Crystal; Symmetry; Theory; Result
NpO2(NO3)2·3H2O; P-1; r2SCAN+rVV10; "nearest-neighbour bond length d(H–O) 0.97 angstrom; nearest-neighbour bond length d(N–O) 1.21 angstrom; nearest-neighbour bond length d(Np–O) 1.75 angstrom"
Fr2NaTbBr6; Fm-3m; r2SCAN+rVV10; "nearest-neighbour bond length d(Tb–Br) 2.78 angstrom; nearest-neighbour bond length d(Na–Br) 2.86 angstrom; nearest-neighbour bond length d(Fr–Br) 3.99 angstrom"
Cs6K7; P63/mmc; DFT (r2SCAN); "shortest K–K bond length 4.63 angstrom; shortest Cs–Cs bond length 4.95 angstrom; nearest-neighbour bond length d(Cs–K) 5.14 angstrom"
LaCuTeSe; P21/c; r2SCAN+rVV10; "nearest-neighbour bond length d(Cu–Se) 2.44 angstrom; nearest-neighbour bond length d(Cu–Te) 2.64 angstrom; nearest-neighbour bond length d(La–Se) 2.98 angstrom"
RaV2(P2O7)2; P-1; r2SCAN+U; "nearest-neighbour bond length d(P–O) 1.50 angstrom; nearest-neighbour bond length d(V–O) 1.95 angstrom; nearest-neighbour bond length d(Ra–O) 2.84 angstrom"
BaYAgSeS2; Cmcm; r2SCAN+rVV10; "nearest-neighbour bond length d(Ag–S) 2.50 angstrom; nearest-neighbour bond length d(Ag–Se) 2.62 angstrom; nearest-neighbour bond length d(Y–S) 2.81 angstrom; nearest-neighbour bond length d(Ba–Se) 3.18 angstrom"
Hf5O2; C2/c; DFT (r2SCAN); nearest-neighbour bond length d(Hf–O) 2.23 angstrom
Li4NiOsO6; C2; r2SCAN+U; "nearest-neighbour bond length d(Os–O) 1.90 angstrom; nearest-neighbour bond length d(Ni–O) 2.04 angstrom; nearest-neighbour bond length d(Li–O) 2.05 angstrom"
AgAu2; I4/mmm; DFT (r2SCAN); "shortest Ag–Ag bond length 2.89 angstrom; shortest Au–Au bond length 2.89 angstrom"
LaCrOS2; Pnma; DFT (r2SCAN); "nearest-neighbour bond length d(Cr–O) 1.94 angstrom; nearest-neighbour bond length d(La–O) 2.33 angstrom; nearest-neighbour bond length d(Cr–S) 2.40 angstrom"
CaLaCrSnO6; Pc; r2SCAN+U; "nearest-neighbour bond length d(Cr–O) 2.00 angstrom; nearest-neighbour bond length d(Sn–O) 2.05 angstrom; nearest-neighbour bond length d(Ca–O) 2.36 angstrom; nearest-neighbour bond length d(La–O) 2.39 angstrom"
RbGdMnS3; Cmcm; r2SCAN+rVV10; "nearest-neighbour bond length d(Mn–S) 2.35 angstrom; nearest-neighbour bond length d(Gd–S) 2.77 angstrom; nearest-neighbour bond length d(Rb–S) 3.35 angstrom"